Simulation summary

## SrPbBr4 (C2/m)
r2SCAN+rVV10 results
conventional cell volume: 430.1 Å³
number of atoms in the cell: 12

## BiSbSeTe2 (R3m)
PET-MAD-S 1.6+D3(BJ) (machine-learned potential) results
conventional cell volume (hexagonal axes): 476.2 Å³
number of formula units Z: 3